* cubic Fe(110)/B2 HoHg(110): r2SCAN+rVV10 work of separation W$_{sep}$ 2.96 J m⁻², shortest distance across the interface 2.54 angstrom, contact potential difference Φ(Fe) − Φ(HoHg) 0.82 eV